ordered AlSe0.75S0.25 (P3m1) was studied in PET-OMAD-S+D3(BJ) (machine-learned potential), where its unit cell volume (8 atoms) equals 180.1 Å³ and its volume per atom equals 22.51 Å³. Within SevenNet-l3i5 (machine-learned potential), LiNbO3-type zinc metagermanate is found to have a unit cell volume (hexagonal axes) of 298.8 Å³ and a number of atoms in the cell of 30. Within PET-MAD-S 1.6 (machine-learned potential), Li3SiC2 (Imm2) is found to have a unit cell volume of 362.3 Å³ and a number of atoms in the cell of 24. wurtzite CdS (P63mc) was studied in r2SCAN, where its unit cell volume (Z = 2) equals 101.6 Å³. Within SevenNet-0 (machine-learned potential), Sc3GeS2 (Immm) is found to have a unit cell volume (12 atoms) of 227.5 Å³ and a volume per atom of 18.96 Å³. PbPtN (P42/mmc) was studied in SevenNet-l3i5 (machine-learned potential), where its unit cell volume equals 124.0 Å³ and its number of formula units Z equals 2. TiAl3-type TaPd3 was studied in PET-MAD-S 1.6 (machine-learned potential), where its unit cell volume equals 121.4 Å³ and its number of formula units Z equals 2. C15 ScAl2 (Fd-3m) was studied in revPBE+D3, where its unit cell volume equals 413.0 Å³ and its number of formula units Z equals 8. Within SevenNet-0 (machine-learned potential), SnO2 (P21) is found to have a unit cell volume of 266.0 Å³ and a number of formula units Z of 4. Within r2SCAN, MgPtIn (F-43m) is found to have a unit cell volume of 252.4 Å³, a number of atoms in the cell of 12 and a volume per atom of 21.03 Å³. Cu2CdSiS2Se2 (C2) was studied in r2SCAN, where its unit cell volume (16 atoms) equals 330.6 Å³. Within PBE, CdCoAl4 (Pmma) is found to have a unit cell volume (12 atoms) of 199.5 Å³. Within MACE-MPA-0 (machine-learned potential), Cr5Te4 (I4/m) is found to have a unit cell volume (18 atoms) of 367.9 Å³ and a volume per atom of 20.44 Å³. Mg2Pd3As2 (C2/m) was studied in MACE-MPA-0 (machine-learned potential) (remark: doubtful: it relaxed to a cell whose proportions differ from the given one's by over 8%), where its unit cell volume (14 atoms) equals 237.3 Å³ and its volume per atom equals 16.95 Å³. Within PBE, ordered ZnS0.5Se0.25Te0.25 (R3m) is found to have a unit cell volume (hexagonal axes, 24 atoms) of 558.7 Å³. Within PBE, LiCuO4 (Amm2) is found to have a unit cell volume (12 atoms) of 116.7 Å³.